Within DFT (r2SCAN), CaCu4MgO8 in I-4, #82 is found to have a net moment of 0.00 μB per atom.
BaLa2O2F4 in P-3m1 was studied in r2SCAN+rVV10, where its net moment equals 0.00 μB per atom.
K4V2O7 in C2/m, #12 was studied in r2SCAN+U, where its net moment equals 0.00 μB per atom.
Within DFT (r2SCAN), L12 Fe3Al in Pm-3m, #221 is found to have a net moment of 1.80 μB per atom. When Fe3Al (Fm-3m) is measured, the saturation moment per atom is 1.3 μB.
Within DFT (PBE), Sb2O3 in Cmme is found to have a net moment of 0.00 μB per atom.
Within DFT (PBE), Co3Cl in I4/mmm, #139 is found to have a net moment of 1.30 μB per atom.
SrSc2Po4 in P2/c, #13 was studied in r2SCAN+rVV10, where its net moment equals 0.00 μB per atom.
Within DFT (r2SCAN), TlSb3O4I2 in Amm2, #38 is found to have a net moment of 0.00 μB per atom.
RbBa2Ge2Cl in Cmmm, #65 was studied in DFT (r2SCAN), where its net moment equals 0.00 μB per atom.
Within r2SCAN+rVV10, Li13Ta4O16F in I4/m, #87 is found to have a net moment of 0.00 μB per atom.
Within DFT (r2SCAN), La3MnO in Pm-3m is found to have a net moment of 0.79 μB per atom.
RbNaSe in P63/mmc was studied in r2SCAN+rVV10, where its net moment equals 0.00 μB per atom.
Within r2SCAN+rVV10, KCoO2 in P41212, #92 is found to have a net moment of 0.00 μB per atom.
Within r2SCAN+rVV10, V2PO4N in Cc, #9 is found to have a net moment of 0.00 μB per atom.
SrMgIn4P4 in R-3m was studied in DFT (PBE), where its net moment equals 0.00 μB per atom.
Within DFT (PBEsol), NaYCu2O4 in P4/mmm, #123 is found to have a net moment of 0.00 μB per atom.
Mg3Fe9Cr4O24 in P1 was studied in DFT (r2SCAN) (remark: the magnetic order is undecided), where its net moment equals 0.30 μB per atom.
Within HSEsol, RbNa5As2 in Immm, #71 is found to have a net moment of 0.00 μB per atom.
Within DFT (PBE), wolframite-type MgMoO4 in P2/c, #13 is found to have a net moment of 0.00 μB per atom.
EuWON2 in P4/mmm was studied in DFT (r2SCAN), where its net moment equals 1.31 μB per atom.
KNi4Se2 in Cmmm, #65 was studied in DFT (PBE), where its net moment equals 0.00 μB per atom.
NaW2O6 in P4/mmm, #123 was studied in r2SCAN+U, where its net moment equals 0.00 μB per atom.
ScCuSn in F-43m, #216 was studied in DFT (r2SCAN), where its net moment equals 0.00 μB per atom.
Ba2SiTe4 in P21/m, #11 was studied in r2SCAN+rVV10, where its net moment equals 0.00 μB per atom.
Within DFT (r2SCAN), CsSmSn in P4/nmm, #129 (remark: 4f moments left out) is found to have a net moment of 0.00 μB per atom.
Within r2SCAN+rVV10, FeSi4P4 in P1, #1 is found to have a net moment of 0.00 μB per atom.
Within DFT (r2SCAN), ScIrAl in Pnma is found to have a net moment of 0.00 μB per atom.
Within r2SCAN+U, CuNi7Mn2O10 in C2/m, #12 is found to have a net moment of 0.35 μB per atom.
AuI in P42/ncm, #138 was studied in DFT (r2SCAN), where its net moment equals 0.00 μB per atom.
Within HSE06+D3, LuOF in P4/nmm, #129 is found to have a net moment of 0.00 μB per atom.
CsTaN2 in I-42d, #122 was studied in r2SCAN+rVV10, where its net moment equals 0.00 μB per atom.
Within DFT (PBE), CsTlSe in P63mc is found to have a net moment of 0.00 μB per atom.